DFT results

We ran PET-OMAD-S (machine-learned potential) on HgCdZn2S3Se [Pm, #6] and found that its volume of the unit cell is 181.6 Å³ and its number of formula units Z is 1.

When Cd2SeTe [P3m1, #156] is calculated with PET-MAD-S 1.6 (machine-learned potential), the volume of the unit cell is 128.1 Å³, the number of formula units Z is 1 and the volume per atom is 32.04 Å³.